Computed values

[r2SCAN meta-GGA] Ba4Dy2Cu6NiO15 (Amm2, orthorhombic): cell volume (Z = 2) = 744.2 Å³
[r2SCAN meta-GGA] RbKAuP (P2_1/m, monoclinic): cell volume = 237.2 Å³, number of atoms in the cell = 8
[GGA-PBEsol] EuMg2Si2 (Fmmm, orthorhombic): conventional cell volume = 415.6 Å³, number of formula units Z = 4, volume per atom = 20.78 Å³
[SevenNet-0 (machine-learned potential)] Ti2Ta2NbIr5 (P4/mmm, tetragonal): unit-cell volume (Z = 1) = 158.0 Å³
[GGA-PBEsol] RuPt2Al4 (C2/m, monoclinic): unit-cell volume = 210.0 Å³, number of atoms in the cell = 14, volume per atom = 15.00 Å³
[MACE-MPA-0 (machine-learned potential)] V3Cr4W (Im-3m): conventional cell volume = 206.9 Å³, number of atoms in the cell = 16
[r2SCAN meta-GGA] RhAu3Sn6 (P2_1/c, monoclinic): cell volume = 457.0 Å³, number of atoms in the cell = 20, volume per atom = 22.85 Å³
[PET-MAD-S 1.6 (machine-learned potential)] ordered Ge0.75Si0.25 (P6_3mc, hexagonal): unit-cell volume (8 atoms) = 177.0 Å³, volume per atom = 22.13 Å³
[vdW-DF-cx] Al2In4N4SbP (Cm, monoclinic): conventional cell volume = 432.9 Å³, number of formula units Z = 2, volume per atom = 18.04 Å³
[r2SCAN meta-GGA] SrCu2 (Fd-3m, cubic): volume of the unit cell (Z = 8) = 463.0 Å³, volume per atom = 19.29 Å³
[r2SCAN meta-GGA] Ir2ZrSi (Cmcm, orthorhombic): unit-cell volume = 248.2 Å³, number of atoms in the cell = 16
[r2SCAN meta-GGA] Fe7C3 (P63mc): unit cell volume (Z = 2) = 182.6 Å³
[PET-OMat-S (machine-learned potential)] MgAl3 (Cmmm, orthorhombic): unit-cell volume (Z = 2) = 142.3 Å³, volume per atom = 17.79 Å³
[vdW-DF-C09] Ni2Cu5 (C2/m, monoclinic): unit cell volume (Z = 2) = 153.9 Å³
[DFT-LDA] ordered CdTe0.5S0.5 (P-4m2, tetragonal): cell volume (4 atoms) = 111.7 Å³
[SevenNet-l3i5 (machine-learned potential)] V6RuCo (Pm-3, cubic): unit-cell volume (Z = 1) = 104.9 Å³